First-principles data

Task: estimate the DFT (r2SCAN) result for Fe3CoPd4 (C2/m, monoclinic).
Answer: energy above hull 78 meV/atom, cohesive energy 4.49 eV/atom, states at Fermi level 0.43 per eV per atom, unenhanced Sommerfeld coefficient 8.08 mJ/(mol K²) and density 9.98 g/cm³

Q: What does r2SCAN+rVV10 give for LaBiS (P4/nmm, tetragonal)?
A: The energy above hull is 0.0 meV/atom, the cohesive energy is 5.02 eV/atom, the states at Fermi level is 0.11 per eV per atom, the unenhanced Sommerfeld coefficient is 0.78 mJ/(mol K²), the density is 7.59 g/cm³ and the formation energy with spin-orbit coupling is -1.723 eV/atom.

Q: What does DFT (r2SCAN) give for YCuGa2 (Cmcm, orthorhombic)?
A: The energy above hull is 40 meV/atom, the cohesive energy is 3.98 eV/atom, the states at Fermi level is 0.38 per eV per atom, the unenhanced Sommerfeld coefficient is 3.60 mJ/(mol K²) and the density is 6.89 g/cm³.

Task: estimate the DFT (r2SCAN) result for CeNi9Si2 (I41/amd).
Answer: energy above hull 0.0 meV/atom, cohesive energy 5.05 eV/atom, states at Fermi level 0.56 per eV per atom, unenhanced Sommerfeld coefficient 15.8 mJ/(mol K²) and density 8.34 g/cm³

Q: What does DFT (r2SCAN) give for LaPt2Si (Cmcm, orthorhombic)?
A: The energy above hull is 0.0 meV/atom, the cohesive energy is 6.22 eV/atom, the states at Fermi level is 0.57 per eV per atom, the unenhanced Sommerfeld coefficient is 5.32 mJ/(mol K²), the density is 11.57 g/cm³ and the formation energy with spin-orbit coupling is -1.209 eV/atom.

Task: estimate the DFT (r2SCAN) result for Sc3NiAg (Fmmm, orthorhombic).
Answer: energy above hull 87 meV/atom, cohesive energy 4.16 eV/atom, states at Fermi level 0.82 per eV per atom, unenhanced Sommerfeld coefficient 9.70 mJ/(mol K²) and density 5.10 g/cm³

Q: What does DFT (r2SCAN) give for TaPt12Al3 (P4/mmm, tetragonal)?
A: The energy above hull is 2 meV/atom, the cohesive energy is 6.19 eV/atom, the states at Fermi level is 0.45 per eV per atom, the unenhanced Sommerfeld coefficient is 17.0 mJ/(mol K²), the density is 18.05 g/cm³ and the formation energy with spin-orbit coupling is -0.729 eV/atom.

Q: What does DFT (r2SCAN) give for YbNi2H6 (P6/mmm, hexagonal)?
A: The energy above hull is 0.0 meV/atom, the cohesive energy is 3.18 eV/atom, the states at Fermi level is 0.47 per eV per atom, the unenhanced Sommerfeld coefficient is 9.90 mJ/(mol K²), the density is 7.27 g/cm³ and the formation energy with spin-orbit coupling is -0.372 eV/atom.

Q: What does DFT (r2SCAN) give for Ba2Pd4Sn3Bi (P-4m2, tetragonal)?
A: The energy above hull is 25 meV/atom, the cohesive energy is 3.99 eV/atom, the states at Fermi level is 0.54 per eV per atom, the unenhanced Sommerfeld coefficient is 12.8 mJ/(mol K²), the density is 8.38 g/cm³ and the formation energy with spin-orbit coupling is -0.720 eV/atom.

Task: estimate the DFT (r2SCAN) result for SrHg3 (P6_3/mmc, hexagonal).
Answer: energy above hull 0.0 meV/atom, cohesive energy 1.26 eV/atom, states at Fermi level 0.51 per eV per atom, unenhanced Sommerfeld coefficient 4.80 mJ/(mol K²), density 10.49 g/cm³ and formation energy with spin-orbit coupling -0.499 eV/atom

Q: What does DFT (r2SCAN) give for Sc4Cu2AgAl (R-3m, rhombohedral)?
A: The energy above hull is 27 meV/atom, the cohesive energy is 4.10 eV/atom, the states at Fermi level is 0.68 per eV per atom, the unenhanced Sommerfeld coefficient is 12.72 mJ/(mol K²) and the density is 4.98 g/cm³.

Task: estimate the DFT (r2SCAN) result for Ti3AgZn4 (Pmmm, orthorhombic).
Answer: energy above hull 102 meV/atom, cohesive energy 2.99 eV/atom, states at Fermi level 0.57 per eV per atom, unenhanced Sommerfeld coefficient 10.80 mJ/(mol K²) and density 6.88 g/cm³

Q: What does DFT (r2SCAN) give for Ba4GeBi (C2/c, monoclinic)?
A: The energy above hull is 70 meV/atom, the cohesive energy is 3.15 eV/atom, the states at Fermi level is 0.45 per eV per atom, the unenhanced Sommerfeld coefficient is 6.36 mJ/(mol K²), the density is 5.05 g/cm³ and the formation energy with spin-orbit coupling is -0.758 eV/atom.

Q: What does DFT (r2SCAN) give for EuBiO2F (P2_1/m, monoclinic)?
A: The energy above hull is 95 meV/atom, the cohesive energy is 4.73 eV/atom, the states at Fermi level is 0.90 per eV per atom, the unenhanced Sommerfeld coefficient is 10.65 mJ/(mol K²), the density is 7.38 g/cm³ and the formation energy with spin-orbit coupling is -2.462 eV/atom.

Task: estimate the DFT (r2SCAN) result for La3Pd3Al8 (Immm, orthorhombic).
Answer: energy above hull 68 meV/atom, cohesive energy 4.47 eV/atom, states at Fermi level 0.39 per eV per atom, unenhanced Sommerfeld coefficient 13.0 mJ/(mol K²) and density 5.57 g/cm³

Q: What does DFT (r2SCAN) give for LaNiC (P-1, triclinic)?
A: The energy above hull is 52 meV/atom, the cohesive energy is 5.66 eV/atom, the states at Fermi level is 0.56 per eV per atom, the unenhanced Sommerfeld coefficient is 3.93 mJ/(mol K²) and the density is 6.58 g/cm³.

Task: estimate the DFT (r2SCAN) result for Ba3In2Ga2 (C2/m, monoclinic).
Answer: energy above hull 36 meV/atom, cohesive energy 2.91 eV/atom, states at Fermi level 0.53 per eV per atom, unenhanced Sommerfeld coefficient 8.75 mJ/(mol K²) and density 5.25 g/cm³

Q: What does DFT (r2SCAN) give for Hf4GeAs7 (Pm, monoclinic)?
A: The energy above hull is 5 meV/atom, the cohesive energy is 4.94 eV/atom, the states at Fermi level is 0.17 per eV per atom, the unenhanced Sommerfeld coefficient is 4.9 mJ/(mol K²), the density is 9.71 g/cm³ and the formation energy with spin-orbit coupling is -0.816 eV/atom.

Task: estimate the DFT (r2SCAN) result for Ca3Y (P-6m2, hexagonal).
Answer: energy above hull 53 meV/atom, cohesive energy 2.54 eV/atom, states at Fermi level 0.52 per eV per atom, unenhanced Sommerfeld coefficient 4.88 mJ/(mol K²) and density 2.18 g/cm³

Task: estimate the DFT (r2SCAN) result for Cr3Pd13 (Amm2, orthorhombic).
Answer: energy above hull 11 meV/atom, cohesive energy 4.10 eV/atom, states at Fermi level 1.27 per eV per atom, unenhanced Sommerfeld coefficient 47.8 mJ/(mol K²) and density 10.82 g/cm³

Q: What does DFT (r2SCAN) give for Zn2MnAl3S8 (R-3m, rhombohedral)?
A: The energy above hull is 13 meV/atom, the cohesive energy is 4.02 eV/atom, the states at Fermi level is 0.16 per eV per atom, the unenhanced Sommerfeld coefficient is 5.2 mJ/(mol K²) and the density is 3.44 g/cm³.

Task: estimate the DFT (r2SCAN) result for Zr3TiCo8 (R3m, rhombohedral).
Answer: energy above hull 49 meV/atom, cohesive energy 5.18 eV/atom, states at Fermi level 0.61 per eV per atom, unenhanced Sommerfeld coefficient 17.2 mJ/(mol K²) and density 8.06 g/cm³

Task: estimate the r2SCAN+rVV10 result for KFeP (P4/nmm, tetragonal).
Answer: energy above hull 0.0 meV/atom, cohesive energy 3.57 eV/atom, states at Fermi level 0.56 per eV per atom, unenhanced Sommerfeld coefficient 3.93 mJ/(mol K²) and density 2.66 g/cm³

Q: What does DFT (r2SCAN) give for Y2Ni3Ga6 (P-62m)?
A: The energy above hull is 88 meV/atom, the cohesive energy is 4.11 eV/atom, the states at Fermi level is 0.50 per eV per atom, the unenhanced Sommerfeld coefficient is 12.9 mJ/(mol K²) and the density is 6.87 g/cm³.

Q: What does DFT (r2SCAN) give for Mg2VPd9 (P4/mmm)?
A: The energy above hull is 8 meV/atom, the cohesive energy is 4.17 eV/atom, the states at Fermi level is 0.84 per eV per atom, the unenhanced Sommerfeld coefficient is 23.6 mJ/(mol K²) and the density is 9.79 g/cm³.

Task: estimate the DFT (r2SCAN) result for Mg2NiZn2 (Ibam, orthorhombic).
Answer: energy above hull 115 meV/atom, cohesive energy 2.32 eV/atom, states at Fermi level 0.28 per eV per atom, unenhanced Sommerfeld coefficient 3.25 mJ/(mol K²) and density 4.90 g/cm³

Task: estimate the r2SCAN+rVV10 result for Rb2MgGaSb2 (Ibam, orthorhombic).
Answer: energy above hull 58 meV/atom, cohesive energy 2.55 eV/atom, states at Fermi level 0.12 per eV per atom, unenhanced Sommerfeld coefficient 1.74 mJ/(mol K²), density 4.23 g/cm³ and formation energy with spin-orbit coupling -0.535 eV/atom

Task: estimate the DFT (r2SCAN) result for MgZr4InC2 (P-6m2, hexagonal).
Answer: energy above hull 19 meV/atom, cohesive energy 5.94 eV/atom, states at Fermi level 0.61 per eV per atom, unenhanced Sommerfeld coefficient 11.44 mJ/(mol K²) and density 5.83 g/cm³

Task: estimate the DFT (r2SCAN) result for Ca2In3Ga (P3m1, trigonal).
Answer: energy above hull 21 meV/atom, cohesive energy 2.94 eV/atom, states at Fermi level 0.13 per eV per atom, unenhanced Sommerfeld coefficient 1.74 mJ/(mol K²) and density 5.35 g/cm³

Q: What does DFT (r2SCAN) give for Y4ZnPSe2 (P2/m, monoclinic)?
A: The energy above hull is 69 meV/atom, the cohesive energy is 4.87 eV/atom, the states at Fermi level is 0.57 per eV per atom, the unenhanced Sommerfeld coefficient is 10.72 mJ/(mol K²) and the density is 5.28 g/cm³.

Q: What does DFT (r2SCAN) give for ZrGa3 (Pm-3m, cubic)?
A: The energy above hull is 40 meV/atom, the cohesive energy is 4.03 eV/atom, the states at Fermi level is 0.36 per eV per atom, the unenhanced Sommerfeld coefficient is 3.40 mJ/(mol K²) and the density is 7.29 g/cm³.
In experiments on ZrGa3 (tetragonal, I4/mmm), the Sommerfeld coefficient is 2.5 mJ/(mol K²).

Q: What does r2SCAN+rVV10 give for Ba3PdAs (P2_1/c, monoclinic)?
A: The energy above hull is 39 meV/atom, the cohesive energy is 3.72 eV/atom, the states at Fermi level is 0.39 per eV per atom, the unenhanced Sommerfeld coefficient is 4.60 mJ/(mol K²) and the density is 5.45 g/cm³.